DFT results

SrMgGe (#62), Mg_Sr defect, at the chemical potential limit most favorable to the defect | r²SCAN with HSE06 band edges | formation energy with Fermi level at valence band top (charge 0) 0.58 eV
Mg₂TiNbIr₂Zn₂ (#115) | r²SCAN+SOC | volume 15 Å³ per atom